{"compound": "CsCuAlF₆", "space_group": "C2", "method": "r2SCAN+rVV10", "cell volume [Å³]": 296.5, "number of formula units Z": 2, "volume per atom [Å³]": 16.47}
{"compound": "Y₃Cu₃Sb₄", "space_group": "I4̄3d", "method": "r²SCAN", "cell volume [Å³]": 876.4, "number of formula units Z": 4}
{"compound": "Y₃CNF₂", "space_group": "P2/m", "method": "r²SCAN", "cell volume [Å³]": 206.1, "number of formula units Z": 2, "volume per atom [Å³]": 14.72}
{"compound": "WC-type niobium mononitride", "method": "GGA-PBE", "cell volume (Z = 1) [Å³]": 21.86}